Computed values

Q: What does r2SCAN+rVV10 give for Rb2TeBr2Cl4 (space group I4/m)?
A: The electron Fröhlich coupling constant α is 3.11, the electron Fröhlich polaron binding energy E_pol is 66.0 meV, the mean LO-phonon energy ELO is 20 meV and the static relative permittivity εs entering the polaron model is 7.2.